Calculated properties

NiPd₂ (I4/mmm) by r2SCAN meta-GGA => computed band gap Eg 0.0 eV
C₁₄H₁₀N₄O₃ (P1̄) by r2SCAN+rVV10 => energy above the hull (EAH) 334 meV/atom, E_coh per atom 5.20 eV/atom, ρ_calc 1.61 g/cm³
Y₂Pd₆P (Fm3̄m) by r2SCAN meta-GGA => dip position in the reflection spectrum 660 nm, dip reflectance 31 %
cubic RuAl(110)/orthorhombic CoGe₂(110) interface by r2SCAN+rVV10 => work of separation per unit area 3.51 J m-2, shortest interatomic distance across the interface 2.34 Å, interfacial contact potential 0.20 eV
Ce₈TiS₁₇ (C2/m) by r2SCAN meta-GGA => computed direct band gap 0.14 eV
ZnInGaTe₃S (P1) by r2SCAN+rVV10 and r2SCAN (remark: signs depend on the cell's orientation) => piezoelectric coefficient e31 -0.03 C/m2, piezoelectric coefficient e32 0.06 C/m2, piezoelectric coefficient e33 0.05 C/m2, piezoelectric coefficient e34 0.02 C/m2, piezoelectric coefficient e35 -0.02 C/m2, piezoelectric coefficient e36 0.14 C/m2
YAl7N8 (Cm), Al on N's site, site 2a at 0.7 0 0.01, in the growth that favours it most by r2SCAN with HSE06 band edges => defect formation energy at the valence band maximum (q = +1) 2.84 eV, defect formation energy at the valence band maximum (q = 0) 5.51 eV, defect formation energy at the valence band maximum (q = -1) 8.65 eV, defect formation energy at the valence band maximum (q = -2) 12.30 eV
MnNi2Au (P4/mmm) by r2SCAN meta-GGA => net spin moment 1.3 Bohr magnetons per atom